Simulation summary

Task: estimate the r²SCAN result for Ti3Fe2Ni in P4/mmm.
Answer: B0 145 GPa

Task: estimate the r²SCAN result for trigonal barium indium titanium oxide Ba3InTi2O9 in P-3m1.
Answer: ρλ along the worst axis 86.7 ×10⁻¹⁶ Ω m² and current spin polarisation P -100 %

Task: estimate the r2SCAN+D3(BJ) result for hexagonal TeAsCl in P6_3mc (+2.4% uniaxial strain along [1-100]).
Answer: lowest zone-centre optic mode frequency (negative when imaginary) 24.27 1/cm

Q: What does HSE give for tetragonal Ca-Y-Pt compound Ca3YPt4 in I4/mmm (-1.5% uniaxial strain along [001])?
A: The calculated electronic band gap is 0.00 eV.

Q: What does r2SCAN+U give for monoclinic sodium titanium fluoride Na3TiF6 in P2_1/c?
A: The E_hull is 0.0 meV/atom and the D_calc is 3.04 g/cm3.

Q: What does r2SCAN+rVV10 give for RhTe6I3 in R-3c?
A: The number of 4d electrons per rhodium atom in filled states is 8.3, the occupied Rh 4d band center relative to the valence band maximum is -2.32 eV, the number of 5s electrons per tellurium atom in filled states is 1.9, the occupied Te 5s band center relative to the valence band maximum is -11.01 eV, the number of 5p electrons per tellurium atom in filled states is 3.9 and the occupied Te 5p band center relative to the valence band maximum is -2.89 eV.

Task: estimate the r2SCAN+rVV10 result for AgBr (100) on V2Se9 (110).
Answer: work of separation 0.363 J/m^2, smallest cross-interface atomic separation 2.60 Å and dipole potential step across the interface 0.513 eV

Task: estimate the r2SCAN+rVV10 with HSE06 band edges result for R32 Ni3S2(10-11) on P42/mnm ZnSb2O6(100) (remark: this method failed a lab check: a barrier's change between two metals on one substrate).
Answer: Schottky barrier height for electrons -0.191 eV and Schottky barrier height for holes 3.00 eV

Task: estimate the GGA-PBEsol result for tetragonal scandium zirconium gallium nitride Sc2ZrGaN in P4/mmm.
Answer: elastic stiffness c33 304.8 GPa, elastic stiffness c44 77.94 GPa, direction-averaged Drude plasma frequency 3.771 eV, bare in-plane plasma frequency ωp,ab 3.613 eV, c-axis Drude plasma frequency 4.068 eV and direction-averaged ρλ 15.52 10⁻¹⁶ Ω m²

Task: estimate the GGA-PBEsol result for Al2GeTe in I-42d (+0.75% shear strain between [100] and [001]).
Answer: lowest zone-centre optic mode frequency (negative when imaginary) 65.89 1/cm

Task: estimate the r²SCAN result for monoclinic chromium tin oxide CrSnO4(11-1) in P2_1/c (top layer O, then O and Cr2Sn2O4).
Answer: directionally averaged tensile surface stress 1.5 N/m

Task: estimate the r²SCAN result for tetragonal zirconium platinum copper silicide ZrPtCuSi2 in I-4m2.
Answer: real part of the dielectric function at 633 nm 9.5 and Im(ε) at 633 nm 22

Task: estimate the HSE12+SOC result for the (11-20) surface of Mg2Zn3S4Te in R3m (7.9 Å film).
Answer: calculated Eg (direct) 3.225 eV

Q: What does r²SCAN give for rhombohedral Sc-Rh-Zn compound Sc4Rh2Zn in R-3m?
A: The electric field gradient Vzz at Rh is 1.82 ×10²¹ V/m², the η of the EFG at Rh is 0.00, the electric field gradient Vzz at Zn is -0.34 ×10²¹ V/m², the η of the EFG at Zn is 0.00, the size of the Zn NMR quadrupolar coupling CQ is 0.993 MHz and the highest nuclear quadrupole resonance frequency of zinc is 0.298 MHz.

Q: What does r2SCAN+rVV10 with HSE06 band edges give for the GeSe (001)/ZnGeN2 (010) heterointerface?
A: The VBO (GeSe relative to ZnGeN2) is 1.83 eV and the CBO (GeSe relative to ZnGeN2) is -0.102 eV.

Task: estimate the r2SCAN+rVV10 result for C4H10ClNO3 in P21.
Answer: elastic shear modulus 4.1 GPa, Young's modulus 11.2 GPa, Poisson coefficient 0.38, D_calc 1.38 g/cm3, K 15.0 GPa and universal anisotropy 1.7

Task: estimate the r2SCAN+U result for tetragonal iron ruthenium oxide FeRuO4 in I4_1md (at 600 K).
Answer: 50% quantile of the κL-weighted phonon frequency distribution 87 1/cm and 90% quantile of the κL-weighted phonon frequency distribution 209 1/cm

Task: estimate the r²SCAN result for hexagonal Mo-Ni-Cu compound MoNiCu in P-6m2.
Answer: elastic shear modulus 104 GPa, Young's modulus 272 GPa, Poisson coefficient 0.31, D_calc 9.82 g/cm3, K 236 GPa and universal anisotropy 0.63

Q: What does r2SCAN+rVV10 with HSE06 band edges give for La on Hg's site in cinnabar-type HgSe in P3221 (remark: further charges may be stable)?
A: The transition level ε(0/1+) measured from the VBM is 1.41 eV and the transition level ε(0/1+) measured down from the CBM is 0.02 eV.

Task: estimate the r²SCAN result for MgIn4Ga4 in I4/mmm.
Answer: density of states at the Fermi energy 0.36 per eV per atom

Task: estimate the r²SCAN result for monoclinic copper cadmium gallium sulfide CuCd2GaS4 in Cm.
Answer: number of 3d electrons per copper atom in filled states 9.8, occupied Cu 3d band center relative to the valence band maximum -1.48 eV, number of 4d electrons per cadmium atom in filled states 10, occupied Cd 4d band center relative to the valence band maximum -8.82 eV, number of 4s electrons per gallium atom in filled states 1.0 and occupied Ga 4s band center relative to the valence band maximum -8.55 eV

Task: estimate the r2SCAN+rVV10 result for KLuS2 (10-14) on SrTiO3 (110).
Answer: work of separation 0.798 J/m^2, smallest cross-interface atomic separation 2.16 Å and dipole potential step across the interface 0.141 eV

Q: What does r²SCAN give for hexagonal Ba-Ag compound BaAg2 in P6/mmm?
A: The average Ba Bader charge is 1.27 e and the average Ag Bader charge is -0.64 e.

Task: estimate the r²SCAN result for the Mössbauer hyperfine parameters of 121Sb in orthorhombic yttrium tantalum iridium antimonide YTaIr2Sb2 in Pmn2_1.
Answer: average Mössbauer isomer shift (IS) referenced to InSb 2.40 mm/s